{"formula": "LaCuSi", "sg": "P63/mmc", "xc": "r2SCAN + spin-orbit coupling", "remark": "The undoped crystal's own electrons and holes change the coefficient by 10 μV/K or more up to 10²¹ per cm³ at 300 K, up to 10²¹ at 600 K and up to 10²¹ at 900 K, and the second set's often at heavier doping and lower temperature too. Those values, of which some even have their sign reversed, hang on the overlap, and on giving electrons and holes the same relaxation time. r2SCAN can close a real gap. HSE06 gives these bands no gap", "intrinsic a-axis conductivity per unit relaxation time (σa/τ) at T = 300 K [×10¹⁸ per Ω m s]": 150, "intrinsic a-axis conductivity per unit relaxation time (σa/τ) at T = 600 K [×10¹⁸ per Ω m s]": 150, "intrinsic a-axis conductivity per unit relaxation time (σa/τ) at T = 900 K [×10¹⁸ per Ω m s]": 160, "undoped electrical conductivity over relaxation time along the c axis at 300 K [×10¹⁸ per Ω m s]": 39, "undoped electrical conductivity over relaxation time along the c axis at 600 K [×10¹⁸ per Ω m s]": 37, "undoped electrical conductivity over relaxation time along the c axis at 900 K [×10¹⁸ per Ω m s]": 36}
{"formula": "InAgGeTe4", "sg": "I-4, no. 82", "xc": "HSE06 + spin-orbit coupling", "undoped conductivity σ divided by scattering time τ at 600 K [×10¹⁸ per Ω m s]": 8.9e-05, "undoped conductivity σ divided by scattering time τ at 900 K [×10¹⁸ per Ω m s]": 0.0067}
{"formula": "UK2O4", "sg": "I4/mmm, no. 139", "xc": "r2SCAN + spin-orbit coupling", "intrinsic a-axis conductivity per unit relaxation time (σa/τ) at T = 900 K [×10¹⁸ per Ω m s]": 0.00061, "undoped electrical conductivity over relaxation time along the c axis at 900 K [×10¹⁸ per Ω m s]": 3.8e-06}
{"formula": "3R-MoS2", "sg": "R3m, no. 160", "xc": "r2SCAN + spin-orbit coupling", "remark": "The undoped crystal's own electrons and holes change the coefficient by 10 μV/K or more up to 10¹⁸ per cm³ at 900 K, and the second set's often at heavier doping and lower temperature too. Those values hang on the gap, and on giving electrons and holes the same relaxation time. r2SCAN usually makes a gap too narrow. HSE06 gives these bands a gap of 1.41 eV", "undoped conductivity σ divided by scattering time τ at 600 K [×10¹⁸ per Ω m s]": 0.00058, "undoped conductivity σ divided by scattering time τ at 900 K [×10¹⁸ per Ω m s]": 0.027}